DFT results

| Crystal | Symmetry | Functional | Unit-cell volume (hexagonal axes, 24 atoms) [Å³] |
|---|---|---|---|
| TiPbRb2O4 | R3m, no. 160 | r2SCAN | 540.5 |